DFT results

Pb2CuUS5 (space group Cmc2_1) by r²SCAN -> volume of the unit cell (Z = 4) 860.8 Å³, volume per atom 23.91 Å³
CdMgTe2 (space group Pmm2) by GGA-PBEsol -> unit cell volume 405.1 Å³, number of formula units Z 3
Li2MgBr2Cl2 (space group Cmmm) by TM -> unit cell volume (14 atoms) 287.8 Å³
DyPtBi (space group F-43m) by GGA-PBE (remark: not the ground state) -> volume of the conventional unit cell (12 atoms) 311.6 Å³, volume per atom 25.97 Å³
Zr4O5N2 (space group I4cm) by r²SCAN -> unit-cell volume (88 atoms) 1052 Å³
Np4AsP3 (space group Im-3m) by MACE-MPA-0 (machine-learned potential) -> volume of the conventional unit cell 317.4 Å³, number of formula units Z 2, volume per atom 19.84 Å³
ZnSnO3 (space group Pnc2) by GGA-PBEsol -> unit cell volume (20 atoms) 220.7 Å³
Ru7Si8 (space group Pm-3m) by r²SCAN -> volume of the unit cell (Z = 1) 194.1 Å³
Mg2La3Sn (space group Cmmm) by r²SCAN -> cell volume (12 atoms) 373.6 Å³
Mg18Zn8MnO27 (space group R-3m) by r²SCAN -> unit cell volume (hexagonal axes) 1536 Å³, number of formula units Z 3
BaTiO3 (space group I4/m) by GGA-PBEsol -> unit-cell volume (Z = 8) 601.8 Å³
SrYMg4Pt2 (space group Amm2) by HSE06 -> volume of the unit cell (16 atoms) 370.5 Å³, volume per atom 23.16 Å³